Cu2HgGeTeS3 [Cm] | DFT-r2SCAN | pressure derivative of the band gap 33.4 meV/GPa | theoretical derivative of the band gap with respect to ln V -2.24 eV | theoretical direct-gap volume deformation potential aV -2.24 eV | bulk modulus B 67.1 GPa
Ba1 O2 Pb1 [#26] | rSCAN (remark: doubtful: it includes the strain energy of another functional's geometry) | alloy formation enthalpy from the Pbcm parent compounds PbO and BaO -41.98 meV atom⁻¹
CaLaNi4 [F-43m] | DFT-r2SCAN | bulk elastic modulus 104 GPa
Co2 Ga3 Sc2 [#12] | DFT-r2SCAN | Sc 3d PDOS per atom integrated over occupied states 1.8 | occupied Sc 3d band centre relative to EF -1.98 eV | Co 3d PDOS per atom integrated over occupied states 8.0 | occupied Co 3d band centre relative to EF -1.59 eV | Ga 4s PDOS per atom integrated over occupied states 1.1 | occupied Ga 4s band centre relative to EF -6.94 eV
C2 Hf1 Mo3 N2 [#166] | DFT-PBEsol (remark: without LO-TO splitting) | top zone-centre optical mode 676 cm⁻¹
Cu2 Ga2 Ge1 [#164] | HISS | DOS near EF (about ±0.2 eV) 0.269 states/eV per atom
Hf4Zr3In [Immm] | DFT-r2SCAN | lightness in the CIE L*a*b* color space 81 | CIELAB a* (+ red, − green) -3 | yellowness (b*) 9 | chroma C* 9
Ag2 Ba4 Pd1 [#12] | DFT-r2SCAN | formation energy per atom -0.32 eV atom⁻¹
Nb3 Ni5 Sb5 [#5] | DFT-r2SCAN | average QTAIM charge of Nb 1.23 e | average QTAIM charge of Ni -0.58 e | average QTAIM charge of Sb -0.15 e
La2YSc [R3m] | DFT-PBEsol | atomic volume 30.4 A^3/atom
Pr2Zr2O7 [Fd-3m] | HSE06 with spin-orbit coupling where it matters, over all directions (remark: without spin-orbit coupling) | electron effective mass m* 0.78 m₀
Ca1 Cu1 Pu1 S3 [#63] | r²SCAN shifted to the HSE06 gap | static refractive index n(0) 2.60 | optical permittivity ε_opt 6.75 | n(589 nm) 2.90 | double refraction at long wavelengths 0.233 | birefringence Δn at 589 nm 0.672 | direct-transition absorption onset at α = 1 × 10⁴ cm⁻¹ 1.81 eV
K2RuO2F4 [C2/m] | r²SCAN shifted to the HSE06 gap | refractive index at 589 nm at 41° to the c axis 1.62 | b-axis refractive index at 589 nm 1.64 | principal refractive index at 589 nm (43° from a) 2.38
Ti6NbIn3 [P21/m] | DFT-r2SCAN | principal EFG component Vzz at the Nb site 8.14 ×10²¹ V/m² | quadrupole asymmetry parameter for niobium 0.13 | magnitude of e²qQ/h at the Nb site 63.0 MHz | highest ν_NQR(Nb) 10.5 MHz
potassium nickel trichloride (KNiCl₃) [#185] | r²SCAN+U | energy above hull (E_hull) 0.0 meV atom⁻¹ | theoretical density 2.81 g/cm^3
B2 Ir1 Nb2 [#71] | DFT-r2SCAN | formation energy per atom -0.76 eV atom⁻¹